Simulation summary

When AlGa₂NAs₂ [Imm2] is calculated with GAM, the cell volume is 232.2 Å³ and the number of atoms in the cell is 12.

We ran MACE-MPA-0 (machine-learned potential) on Ni₂AuSn [Fm3̄m] and found that its cell volume is 236.4 Å³ and its number of formula units Z is 4.

We ran r2SCAN on CaTiO₃ [R3̄] and found that its cell volume (hexagonal axes) is 363.0 Å³, its number of atoms in the cell is 30 and its volume per atom is 12.10 Å³.

When MnCoB₃ [Cmcm] is calculated with r2SCAN, the cell volume (20 atoms) is 154.0 Å³.

When NbPt₃ [Pm3̄m] is calculated with HSE06, the cell volume is 62.05 Å³ and the number of formula units Z is 1.

We ran r2SCAN+U on MgMo2O5 [Cmcm] and found that its cell volume (Z = 4) is 402.6 Å³.

We ran r2SCANh on TlTbZnTe₃ [Cmcm] and found that its cell volume (Z = 4) is 783.8 Å³.

We ran PBEsol on NbTi₃N₄ [Cmmm] and found that its cell volume (16 atoms) is 153.8 Å³ and its volume per atom is 9.613 Å³.

When TaW₇C₈ [P6̄m2] is calculated with r2SCAN, the cell volume is 168.6 Å³ and the number of atoms in the cell is 16.

When FeNiZnSn [P4mm] is calculated with PBE, the cell volume (Z = 1) is 58.22 Å³ and the volume per atom is 14.55 Å³.

We ran MACE-MPA-0 (machine-learned potential) on K₂SiBrI₅ [I4mm] and found that its cell volume (Z = 2) is 709.0 Å³.

We ran AM05 on Sr₂HfTiO₆ [P4/mmm] and found that its cell volume is 128.9 Å³ and its number of formula units Z is 1.